First-principles data

We ran DFT (r2SCAN) on K$_{2}$Na$_{3}$TlO$_{4}$ (space group Pnnm) and found that its b-axis hole effective mass is 3.6 m₀, its hole effective mass along the c axis is 5.9 m₀ and its m*$_{h}$,a is 14 m₀.

When InS (space group P63/mmc) (at 600 K) is calculated with r2SCAN+rVV10, the κ$_{L}$ along a in a single 100 nm grain is 4.3 W/m·K, the κ$_{L}$ ∥ b (within one 100 nm grain) is 4.3 W/m·K and the κ$_{L}$ along c in a single 100 nm grain is 0.60 W/m·K.

We ran DFT (r2SCAN) on CaZr$_{4}$S$_{8}$ (space group C2/m) and found that its average QTAIM atomic volume of Ca is 14.2 Å3, its average QTAIM atomic volume of Zr is 12.8 Å3 and its average QTAIM atomic volume of S is 31.0 Å3.

When α-krypton difluoride (at 2 GPa) is calculated with rVV10, the theoretical E$_{g}$^dir is 2.659 eV.

We ran HSE06 + SOC on p-type transport in spinel zinc gallate (space group Fd$\bar{3}$m) and found that its Seebeck coefficient α for a doping density of 1e+18/cm³ at 900 K is 894 μV/K, its Seebeck coefficient α for a doping density of 1e+19/cm³ at 900 K is 696 μV/K, its Seebeck coefficient α for a doping density of 1e+20/cm³ at 900 K is 498 μV/K and its Seebeck coefficient α for a doping density of 1e+21/cm³ at 900 K is 301 μV/K.

We ran r2SCAN+rVV10 on SrYAgSe$_{3}$ (space group P2$_{1}$/m) and found that its yttrium electric field gradient (V$_{zz}$) is -1.94 ×10²¹ V/m² and its (V$_{xx}$ − V$_{yy}$)/V$_{zz}$ at the Y site is 0.84.

We ran DFT (r2SCAN) on RuIrCuSi (space group F$\bar{4}$3m) and found that its orbital-resolved DOS at E$_{F}$ for Ru 4d (eV⁻¹ per Ru atom) is 1.97, its orbital-resolved DOS at E$_{F}$ for Ir 5d (eV⁻¹ per Ir atom) is 1.15, its orbital-resolved DOS at E$_{F}$ for Cu 3d (eV⁻¹ per Cu atom) is 0.77 and its orbital-resolved DOS at E$_{F}$ for Si 3p (eV⁻¹ per Si atom) is 0.12.

We ran DFT (PBEsol) on substitutional Cd on the Al site (next to 6 Pt and 6 W) in WPtAl (space group I$\bar{4}$m2) (1 of 8 replaced) and found that its ΔE$_{sub}$ is 1.9 eV.